Calculated properties

When Sc2SeS (P63/mmc, #194) is calculated with r2SCAN-L, the formation energy from the elements is -1.92 eV per atom.
When WSiO4 (I41/a, #88) is calculated with r2SCAN+U, the formation energy from the elements is -2.29 eV per atom.
When Ni15TiSb4 (P4/mmm, #123) is calculated with DFT (r2SCAN), the formation energy from the elements is -0.16 eV per atom.
When KMnCuAs2 (I-4m2) is calculated with DFT (r2SCAN), the formation energy from the elements is -0.45 eV per atom.
When RbSiH2 (C2, #5) is calculated with hybrid DFT (HSE06), the formation energy from the elements is -0.13 eV per atom.
When Ag2Gd2SeS3 (Cm, #8) is calculated with DFT (r2SCAN), the formation energy from the elements is -1.50 eV per atom.
We ran r2SCAN+U on In4Fe3CoO12 (P63/mmc, #194) and found that its formation energy from the elements is -1.72 eV per atom.
When ZnGe(PO4)2 (C2/m) is calculated with DFT (r2SCAN), the formation energy from the elements is -2.12 eV per atom.